tetragonal VMo₂ (space group I4/mmm) was studied in HSE06, where its calculated VBM–CBM gap equals 0.00 eV.
Within WC, the (100) surface of monoclinic AuCu₂NiSn₂ (space group C2/m) (19.5 Å film) is found to have a calculated VBM–CBM gap of 0.00 eV.
Within r2SCAN, Tm2Pd2In (space group P4/mbm) (remark: 4f levels left out) is found to have a calculated VBM–CBM gap of 0.00 eV.
Within GW (G₀W₀@r2SCAN), orthorhombic CaScO(BO₃) (space group Pnma) is found to have a calculated VBM–CBM gap of 7.44 eV.
Within r2SCAN, triclinic Ag₃₁Cu₁₅Hg₂(PO₄)₁₆ (space group P1) is found to have a calculated VBM–CBM gap of 0.23 eV.
Within r2SCAN+U, Ca3Mo2Si3O12 (space group Ia-3d) is found to have a calculated VBM–CBM gap of 3.52 eV.
RbKCu2H4 (space group F-43m) was studied in r2SCAN0, where its calculated VBM–CBM gap equals 4.50 eV.
Tl2Ge2O5 (space group Pbcn) was studied in HSE06, where its calculated VBM–CBM gap equals 3.33 eV.